According to r2SCAN+rVV10, potassium silver phosphide (K2AgP) (Cmcm) has a K RMS displacement per axis at 0 K of 0.067 angstrom, an Ag RMS displacement per axis at 0 K of 0.046 angstrom and a P RMS displacement per axis at 0 K of 0.058 angstrom.
At the mTASK level, Cd2Si2P3As (C2) shows a calculated Eg of 2.27 eV.